First-principles data

compound; space group; functional; remark; result
Li₂GaBS₄; I4̄, tetragonal; r2SCAN; -; total moment μ_tot 0.00 μB per formula unit
Sr₃TaO₆; P2₁/c, monoclinic; r2SCAN; the magnetic order is undecided; magnetic moment per formula unit 1.0 μB
KLiS₂O₇; C2, monoclinic; HSE06; -; magnetic moment per formula unit 0.00 μB
Pd₂B₂O₅; Pmma, orthorhombic; r2SCAN; -; magnetic moment 0.00 μB/formula unit
K₅Co₇O₁₂; P1, triclinic; r2SCAN+U; -; magnetic moment 2.00 μB/formula unit
TiCo; Pm3̄m, cubic; PBEsol; not the ground state; total magnetic moment 0.67 μB/formula unit
NaLi₂TaO₄; C2/c, monoclinic; r2SCAN; -; total magnetic moment 0.00 μB/formula unit
Hf₄TaCuAu₄; P4/n, tetragonal; PBE; -; total spin moment per formula unit 0.00 μB